- DyHf4N6 (Cmcm): DFT (r2SCAN) density 11.71 g/cm3, energy above the convex hull of competing phases -56 meV atom⁻¹, N(E_F) 0.09 per eV per atom
- CuTi2O5 (C2/c): hybrid DFT (HSE06) theoretical bandgap energy 3.47 eV
- Y3ZrS6 (R-3): DFT (r2SCAN) molecular-field ordering temperature 50 K, bandwidth of the spin-wave dispersion 50 meV
- zinc-blende GaP (F-43m), O on P's site next to a vacancy of P: hybrid DFT (HSE06) (remark: O_P–v_P(-2) can rearrange into a lower defect; O_P–v_P can rearrange into a lower defect; v_P(-3) can rearrange into a lower defect; v_P can rearrange into a lower defect; a lower state of v_P(-3) may be missing) pair binding energy (n-type limit, E_F = E_c, positive if bound) 0.34 eV